At the r2SCAN+U level, La2CoInO6 (P21/c) shows a root-mean-square displacement of indium atoms along a at 298 K of 0.060 angstrom, a √⟨u_b²⟩ of In at 298 K of 0.060 angstrom, a 298 K rms displacement ⟨u_c²⟩^(1/2) of indium atoms of 0.062 angstrom, a root-mean-square displacement of oxygen atoms along a at 298 K of 0.081 angstrom, a √⟨u_b²⟩ of O at 298 K of 0.086 angstrom and a 298 K rms displacement ⟨u_c²⟩^(1/2) of oxygen atoms of 0.082 angstrom.
According to r2SCAN, Ba3SrMg2Si4O14 (Cm) has a Frohlich constant for electrons of 2.68, an electron polaron binding energy of 146 meV, an electron polaron effective mass of 0.82 m_e, a dimensionless Fröhlich hole–phonon coupling constant of 11.1 and an average energy of the polar longitudinal-optic modes of 53 meV.